Computed values

crystal, theory, shortest distance across the interface [Å], interfacial dipole [eV]
"film of fcc Au(100) on loellingite FeAs2(101), lattice match 2", r2SCAN+rVV10, 2.48, 0.143
film of cubic SrTl(110) on trigonal BaMg2As2(0001), r2SCAN+rVV10, 2.93, -0.0461